At the DFT-PBE level, cubic MgMnNi₂ (Fm-3m) shows a maximum local magnetic moment of 3.40 Bohr magnetons, a μ_0M of 1.01 T, a magnitude of the spin polarization at the Fermi level of 40 % and an energetic preference for ferromagnetism over the lowest-lying alternative ordering of 34 meV per magnetic atom.
According to r2SCAN+U, tetragonal LaAc₃Fe₄O₁₂ (P4/nbm) has a maximum local magnetic moment of 3.91 Bohr magnetons, a μ_0M of 0.00 T and an energetic preference for ferromagnetism over the lowest-lying alternative ordering of -271.3 meV per magnetic atom.
At the DFT-r2SCAN level, orthorhombic Gd₆CoCuIn (Immm) shows a maximum local magnetic moment of 7.31 Bohr magnetons, a μ_0M of 2.20 T and a magnitude of the spin polarization at the Fermi level of 17 %.
At the r2SCAN+rVV10 level, tetragonal TlFeS₂ (I-4m2) shows a maximum local magnetic moment of 3.36 Bohr magnetons, a μ_0M of 0.00 T and an energetic preference for ferromagnetism over the lowest-lying alternative ordering of -499 meV per magnetic atom. Experiment gives TlFeS2 (C2/m) an ordered moment of 1.85 μB (for Fe, moment perpendicular to chain).